1. BePbSb2 [I-42d]: r2SCAN+D3(BJ) cell volume V 462.7 Å³, number of formula units Z 4
2. AgV2O6 [P-1]: r²SCAN unit cell volume (Z = 1) 104.3 Å³
3. CuMgSiO4 [P4_2/m]: r2SCAN+U unit-cell volume 172.9 Å³, number of formula units Z 2
4. Ag9In2Bi [P2/m]: MACE-MPA-0 (machine-learned potential) (remark: doubtful) cell volume V 238.1 Å³, number of atoms in the cell 12
5. Sr2Si5N8 [Pnma]: r2SCAN+rVV10 cell volume (Z = 4) 723.6 Å³
6. Mn3Si (trimanganese silicide) [P4/mmm]: LDA conventional cell volume 41.27 Å³, number of formula units Z 1
7. CmCd3P3 [P6_3/mmc]: r²SCAN unit-cell volume (14 atoms) 330.1 Å³, volume per atom 23.58 Å³
8. ScRhBi2 [P4/nmm]: r²SCAN volume of the conventional unit cell 184.5 Å³, number of atoms in the cell 8
9. Hg3ZnS3Te [Pm]: GGA-PBEsol unit cell volume 206.8 Å³, number of formula units Z 1
10. Mn3Fe2NiAl6 [Cmmm]: r²SCAN (remark: doubtful) unit cell volume 300.6 Å³, number of formula units Z 2
11. ZnCdHgSe3 [P3m1]: r²SCAN cell volume 161.7 Å³, number of atoms in the cell 6, volume per atom 26.95 Å³
12. hexagonal zinc(II) selenide: PBE+D3(BJ) volume of the conventional unit cell (Z = 2) 91.55 Å³
13. S [C2221]: MACE-MPA-0+D3(BJ) (machine-learned potential) (remark: doubtful: it relaxed to a cell whose proportions differ from the given one's by over 8%) unit cell volume (8 atoms) 210.6 Å³
14. Li3Al2 [R-3m]: r²SCAN unit-cell volume (hexagonal axes, 15 atoms) 242.4 Å³
15. TiVWMo3 [P2_1/m]: r²SCAN cell volume (Z = 2) 183.1 Å³
16. VSi2C3 [P3m1]: LDA unit cell volume (Z = 1) 62.87 Å³
17. LiTiMnH6 [F-43m]: r²SCAN cell volume (Z = 4) 224.3 Å³, volume per atom 6.230 Å³
18. Cu2CdGeTeSe3 [Cm]: r²SCAN unit cell volume 390.6 Å³, number of formula units Z 2
19. CoCuGa3 [P3m1]: GGA-PBE unit cell volume 72.96 Å³, number of formula units Z 1, volume per atom 14.59 Å³
20. Y5AlN6 [Cmmm]: r²SCAN unit cell volume 332.9 Å³, number of formula units Z 2, volume per atom 13.87 Å³
21. TiRh2In [P4/mmm]: r2SCAN+rVV10 unit-cell volume (4 atoms) 62.26 Å³
22. Mg2SnPBr3 [P4/mmm]: PBE+D3 unit cell volume 182.2 Å³, number of formula units Z 1
23. Ca2LaAu2 [P2_1/m]: r²SCAN volume of the unit cell (10 atoms) 300.1 Å³, volume per atom 30.01 Å³
24. NbMoWReSe8 [Pmm2]: HSE06+D3(BJ) unit-cell volume (12 atoms) 224.9 Å³